First-principles data

Formula	Space group	Theory	Result
Ti₆As₂O	C2/m	WC	unit-cell volume (18 atoms) 259.4 Å³
NpS	Pm3̄m	HSE06	unit-cell volume 41.02 Å³; number of formula units Z 1
Cu₂AgTa	Fm3̄m	r2SCAN	unit-cell volume (Z = 4) 227.8 Å³
Sm₂SbO₂	I4/mmm	MACE-MPA-0 (machine-learned potential)	unit-cell volume (Z = 2) 211.2 Å³
GaZnNi₄N₂	P6̄m2	r2SCAN	unit-cell volume 83.85 Å³; number of atoms in the cell 8
MgCd2Zn3O6	Pm	PBE	unit-cell volume 140.5 Å³; number of atoms in the cell 12
BaSrTi2O6	Imm2	SevenNet-0 (machine-learned potential)	unit-cell volume 259.1 Å³; number of atoms in the cell 20; volume per atom 12.96 Å³
SnZrSSe₃	P1	HSE06+D3(BJ)	unit-cell volume (Z = 1) 143.4 Å³
Cu₂CaO₄	I4₁/a	r2SCAN	unit-cell volume 305.8 Å³; number of atoms in the cell 28
KNa2BP2	I4/mmm	r2SCAN	unit-cell volume 308.5 Å³; number of atoms in the cell 12
VZr₂HfO₈	Pmm2	PET-OMat-S (machine-learned potential)	unit-cell volume (12 atoms) 132.4 Å³
Ti₃TaSi₂Ge₂	Pmmm	MACE-MPA-0 (machine-learned potential)	unit-cell volume 126.2 Å³; number of formula units Z 1
In₃Pd₂	P3̄m1	vdW-DF2	unit-cell volume (Z = 1) 118.0 Å³
ordered RbCd₄As₁.₅P₁.₅	P2/m	PBE	unit-cell volume (16 atoms) 434.1 Å³
Al2GaN3	P3m1	CHGNet 0.3.0 (machine-learned potential)	unit-cell volume (Z = 2) 131.6 Å³
HfTa₂Sr₃O₉	P3̄m1	r2SCAN	unit-cell volume (Z = 1) 200.6 Å³